a-NiYSi (atomic ratio Ni:Y:Si = 56:36:8)
functional: r2SCAN meta-GGA
remark: a learned potential made the glass
Kubo–Greenwood electrical resistivity at 300 K: 187 micro-ohm cm